DFT results

[r2SCAN+rVV10] CaSnSe3 [#148]: square root of the per-axis mean-square displacement (MSD) of Ca at 298 K = 0.120 Å, square root of the per-axis mean-square displacement (MSD) of Sn at 298 K = 0.107 Å, square root of the per-axis mean-square displacement (MSD) of Se at 298 K = 0.115 Å
[r2SCAN+U] Ba3CrTi2O9 [#12]: me* along b = 0.56 m_e, electron m* at 20° relative to [101] = 0.73 m_e
[PBEsol] Ti3Pt3Ge2C [#119]: elastic constant C13 = 162.0 GPa, elastic constant C33 = 198.4 GPa, elastic constant C44 = 50.26 GPa, Poisson's ratio νH in the Hill approximation = 0.396, longitudinal acoustic velocity (polycrystalline average) = 4.717 km/s, aggregate shear-wave velocity VS = 1.958 km/s
[r2SCAN+rVV10] ReNClF5 [#11]: C44 = 4.1 GPa, C55 = 20.9 GPa, C66 = 3.6 GPa, C15 = 11.4 GPa, C25 = -0.3 GPa, C35 = 19.9 GPa